Calculated properties

Compound	Symmetry	Functional	Result
CsCl-type LiPd	Pm-3m	TPSS	volume of the unit cell (2 atoms) 25.93 Å³
monoclinic GeSn₂Si₃N₈	#6	DFT (PBEsol)	volume of the unit cell 176.6 Å³; number of formula units Z 1
Sr2TeBr2	P-3m1	HSE06+D3(BJ)	volume of the unit cell (Z = 1) 168.4 Å³
Ni3In2Se2	R-3m	DFT (PBEsol)	volume of the unit cell (hexagonal axes) 347.8 Å³; number of formula units Z 3